First-principles data

Task: estimate the DFT (LDA) result for potassium triselenide (K₂Se₃) [Cmc2₁, orthorhombic].
Answer: unit cell volume (20 atoms) 540.4 Å³

Q: What does WC give for tungsten antimonide (WSb₂) [Pnnm, orthorhombic]?
A: The cell volume is 137.8 Å³ and the number of atoms in the cell is 6.

Task: estimate the MACE-MPA-0 (machine-learned potential) result for TaRuCoAl [F-43m].
Answer: unit cell volume (Z = 4) 223.8 Å³

Q: What does PET-OMat-S (machine-learned potential) give for tin silicide (SnSi₇) [P-4m2, tetragonal]?
A: The unit cell volume is 176.4 Å³, the number of atoms in the cell is 8 and the volume per atom is 22.06 Å³.

Task: estimate the MACE-MPA-0 (machine-learned potential) result for In [P6/mmm].
Answer: cell volume 28.05 Å³ and number of atoms in the cell 1

Task: estimate the DFT-r2SCAN result for strontium titanium tin oxide (Sr₂TiSnO₆) [Fm-3m, cubic].
Answer: cell volume V 508.5 Å³ and number of atoms in the cell 40

Q: What does DFT-r2SCAN give for PrZrO₂N [P2₁/c, monoclinic]?
A: The conventional cell volume is 279.0 Å³ and the number of formula units Z is 4.

Q: What does PET-OMat-S (machine-learned potential) give for titanium vanadium oxide (TiVO₄) [Cmmm, orthorhombic]?
A: The unit cell volume is 126.2 Å³ and the number of atoms in the cell is 12.

Q: What does DFT-r2SCAN give for rubidium potassium iron oxide (RbKFe₂O₄) [P2₁, monoclinic]?
A: The volume of the unit cell is 257.8 Å³, the number of atoms in the cell is 16 and the volume per atom is 16.11 Å³.

Task: estimate the DFT-r2SCAN result for Sn₅Se₂Te₃ [R-3m, rhombohedral].
Answer: cell volume V (hexagonal axes) 905.6 Å³ and number of formula units Z 3

Task: estimate the DFT-r2SCAN result for iron silicide (Fe₃₁Si) [Fm-3m, cubic].
Answer: cell volume V (Z = 4) 1491 Å³ and volume per atom 11.65 Å³

Q: What does DFT-r2SCAN give for magnesium cadmium zinc oxide (Mg₂Cd₃ZnO₆) [C2, monoclinic]?
A: The conventional cell volume (Z = 2) is 406.9 Å³ and the volume per atom is 16.95 Å³.